Simulation summary

Compound & Symmetry & Theory & Result \\
\hline
BaScGa$_{8}$ & C2/m, #12 & DFT (PBEsol) & unit cell volume 401.4 Å³; number of formula units Z 2 \\
LiMoOsAl & F$\bar{4}$3m, #216 & r2SCAN meta-GGA & unit cell volume (16 atoms) 220.2 Å³ \\
C$_{14}$H$_{16}$N$_{2}$O$_{6}$ & P$\bar{1}$, #2 & r²SCAN+D3(BJ) & unit cell volume 323.5 Å³; number of atoms in the cell 38 \\
IrCoAl$_{2}$ & Fm$\bar{3}$m, #225 & HISS & unit cell volume 195.2 Å³; number of atoms in the cell 16; volume per atom 12.20 Å³ \\
CsCdI$_{3}$ & P6$_{3}$/mmc, #194 & DFT (PBE) & unit cell volume 458.4 Å³; number of formula units Z 2 \\
Hg$_{3}$ZnS$_{3}$Se & Pm, #6 & DFT (PBEsol) & unit cell volume 197.3 Å³; number of formula units Z 1; volume per atom 24.66 Å³ \\
Cd$_{4}$Se$_{2}$STe & Pmm2, #25 & r2SCAN meta-GGA & unit cell volume 235.4 Å³; number of formula units Z 1 \\
BaSr3Ga2Nb2O12 & P4/nmm & r2SCAN meta-GGA & unit cell volume 500.0 Å³; number of formula units Z 2 \\
NaSbTi$_{2}$O$_{6}$ & C2/m, #12 & r2SCAN meta-GGA & unit cell volume 292.9 Å³; number of formula units Z 2 \\
AuHgPb$_{8}$ & C222, #21 & DFT (PBE) & unit cell volume (Z = 2) 622.3 Å³; volume per atom 31.11 Å³ \\
AgAuIn$_{4}$ & P$\bar{6}$m2, #187 & MACE-MPA-0 (machine-learned potential) & unit cell volume 143.2 Å³; number of formula units Z 1; volume per atom 23.86 Å³ \\
KLaNb$_{2}$Se$_{6}$ & P4/mmm, #123 & DFT (PBE) & unit cell volume (10 atoms) 263.0 Å³; volume per atom 26.30 Å³ \\
V$_{2}$Mo & I4/mmm, #139 & r²SCAN+SOC & unit cell volume 83.71 Å³; number of atoms in the cell 6 \\
Au$_{2}$CuIn & P$\bar{6}$m2, #187 & DFT (PBEsol) & unit cell volume (Z = 1) 68.12 Å³ \\
CsMnVO4 & P1 & r²SCAN+U & unit cell volume 292.3 Å³; number of atoms in the cell 14 \\
Ni$_{4}$Au$_{2}$Cu$_{3}$ & C2/m, #12 & r2SCAN meta-GGA & unit cell volume (Z = 2) 222.5 Å³ \\
Ta$_{3}$AlC$_{2}$ MAX phase & - & PET-OMAD-S (machine-learned potential) & unit cell volume 156.9 Å³; number of atoms in the cell 12 \\
CaCo2Ge2 & I4/mmm & TM & unit cell volume 156.6 Å³; number of formula units Z 2 \\
Mg$_{2}$Cd$_{2}$SeTe$_{3}$ & C2, #5 & r2SCAN meta-GGA & unit cell volume 521.8 Å³; number of atoms in the cell 16; volume per atom 32.61 Å³ \\
AlB$_{2}$N$_{3}$ & Imm2, #44 & DFT (PBEsol) & unit cell volume (12 atoms) 86.96 Å³; volume per atom 7.247 Å³ \\
Cd$_{3}$Zn$_{3}$S$_{4}$Te$_{2}$ & P3m1, #156 & Stillinger-Weber (force field) & unit cell volume (12 atoms) 300.9 Å³ \\
CuCrO$_{2}$ & R$\bar{3}$m, #166 & DFT (PBE) & unit cell volume (hexagonal axes, 12 atoms) 132.4 Å³ \\
BaSrCdF$_{6}$ & Imm2, #44 & HSE06 hybrid DFT & unit cell volume (18 atoms) 294.9 Å³ \\
CoNiSi$_{4}$ & P4/mmm, #123 & DFT (PBE) & unit cell volume 78.46 Å³; number of atoms in the cell 6 \\
Ta$_{5}$NbRh$_{2}$ & P$\bar{4}$m2, #115 & r²SCAN+SOC & unit cell volume 135.7 Å³; number of formula units Z 1; volume per atom 16.96 Å³ \\
Ti$_{2}$WAl & Fm$\bar{3}$m, #225 & HSE06 hybrid DFT & unit cell volume 252.9 Å³; number of formula units Z 4 \\
Nb$_{4}$AlC$_{2}$P & P$\bar{6}$m2, #187 & r2SCAN meta-GGA & unit cell volume (Z = 1) 113.4 Å³ \\
HfZrS$_{4}$ & P2/m, #10 & DFT-LDA & unit cell volume 253.5 Å³; number of formula units Z 2; volume per atom 21.12 Å³ \\
Sn2Si4C3Ge3 & P3m1 & rev-vdW-DF2 & unit cell volume 206.9 Å³; number of formula units Z 1 \\
Cs2Ni6O7 & Pnnm & PBE+U & unit cell volume (Z = 2) 414.0 Å³; volume per atom 13.80 Å³ \\
perite PbBiO$_{2}$Cl & - & vdW-DF-cx & unit cell volume 385.2 Å³; number of atoms in the cell 20; volume per atom 19.26 Å³ \\
ScVO$_{4}$ & P2/c, #13 & DFT-LDA & unit cell volume (Z = 2) 116.1 Å³ \\